{"compound": "MgCd2Zn3Te6", "space_group": "Cm", "method": "MACE-MPA-0+D3(BJ) (machine-learned potential)", "unit cell volume [Å³]": 755.8, "number of formula units Z": 2}
{"compound": "titanium(III) nitride", "space_group": "P63/mmc", "method": "DFT (r2SCAN)", "unit cell volume [Å³]": 78.68, "number of atoms in the cell": 8, "volume per atom [Å³]": 9.836}
{"compound": "famatinite (Cu3SbS4)", "method": "hybrid DFT (HSE06)", "unit cell volume [Å³]": 315.4, "number of atoms in the cell": 16}
{"compound": "Ca2MgP2", "space_group": "Cmc21", "method": "DFT (r2SCAN)", "unit cell volume [Å³]": 471.4, "number of formula units Z": 4, "volume per atom [Å³]": 23.57}